{"compound": "C3InNb4", "space_group": "P6_3/mmc, #194", "method": "r2SCAN", "average interband ε₂ between 800 and 2500 nm": 23}
{"compound": "AgK2S4Sb", "space_group": "Pnn2, #34", "method": "HSE06", "computed direct gap Eg^dir [eV]": 2.20, "computed band gap with SOC [eV]": 2.20, "computed smallest direct gap including spin–orbit coupling (SOC) [eV]": 2.20}
{"compound": "In5Pd4Pt", "space_group": "P4/mmm, #123", "method": "r2SCAN", "formation energy per atom [eV atom⁻¹]": -0.55}
{"compound": "C49 HfSi2", "space_group": "Cmcm", "system": "interstitial S", "method": "r2SCAN", "remark": "with one Si atom pushed out of its site, with the framework broken", "interstitial sulfur binding energy [eV]": -3.69}
{"compound": "La8CoPt2", "space_group": "C2/m", "method": "r2SCAN", "remark": "metallic, and in good metals electrons carry most of the heat", "B/G": 1.97, "longitudinal sound velocity [km s⁻¹]": 2.58, "shear sound velocity [km s⁻¹]": 1.42, "Debye velocity [km s⁻¹]": 1.58, "θD [K]": 148, "κph,min [W m-1 K-1]": 0.30}
{"compound": "Ni4Rh3Ir", "space_group": "C2/m", "method": "r2SCAN", "density of states at the Fermi energy including spin-orbit interaction [per eV per atom]": 1.20, "atomization energy per atom with SOC [eV atom⁻¹]": 5.01}
{"compound": "LiMnNaSe2", "space_group": "P3m1, #156", "method": "r2SCAN", "mean atomic volume [Å³/atom]": 21.7}
{"compound": "amorphous Sb0.38S0.24Te0.24Se0.14", "method": "r2SCAN+rVV10", "remark": "a learned potential made the glass", "material density [g cm⁻³]": 5.09}